{"compound": "tetragonal hafnium zirconium oxide (HfZr4O10)", "space_group": "#87", "system": "neutral hafnium-on-zirconium antisite (HfZr), 45-atom cell", "method": "DFT (PBE)", "theoretical widest gap in the density of states around E_F [eV]": 3.380, "theoretical gap between the highest occupied and lowest unoccupied levels [eV]": 3.380}
{"compound": "tetragonal BaO2", "space_group": "I4/mmm", "system": "Na substituting for Ba, 1 in 8", "method": "PBE0", "theoretical widest gap in the density of states around E_F [eV]": 4.054, "theoretical gap between the highest occupied and lowest unoccupied levels [eV]": 0.000}